DFT results

Formula & Symmetry & Functional & Result \\
\hline
Ta₃B₂As & P6₃/mmc & DFT (r2SCAN) & energy above hull 66 meV/atom; cohesive energy 7.26 eV/atom; states at Fermi level 0.19 per eV per atom; unenhanced Sommerfeld coefficient 2.64 mJ/(mol K²); density 12.82 g/cm³; formation energy with spin-orbit coupling -0.742 eV/atom \\
RhCuGa4 & I41/amd & DFT (r2SCAN) & energy above hull 40 meV/atom; cohesive energy 3.75 eV/atom; states at Fermi level 0.39 per eV per atom; unenhanced Sommerfeld coefficient 5.52 mJ/(mol K²); density 7.58 g/cm³ \\
KAg2SnBr8 & P-1 & r2SCAN+rVV10 & energy above hull 71 meV/atom; cohesive energy 2.63 eV/atom; states at Fermi level 0.11 per eV per atom; unenhanced Sommerfeld coefficient 3.2 mJ/(mol K²); density 4.62 g/cm³; formation energy with spin-orbit coupling -0.748 eV/atom \\
In₅ZnTi₆ & Cmmm & DFT (r2SCAN) & energy above hull 6 meV/atom; cohesive energy 3.73 eV/atom; states at Fermi level 0.34 per eV per atom; unenhanced Sommerfeld coefficient 9.6 mJ/(mol K²); density 6.89 g/cm³ \\